DFT results

compound; space group; functional; valence-band spin splitting [meV]; valence-band spin-splitting constant [eV Å]; spin splitting ΔCB [meV]; CB spin-splitting coefficient α [eV Å]
Bi2ScGaO6; P21/c; r²SCAN + spin-orbit coupling; 0.00; 0.00; 0.00; 0.00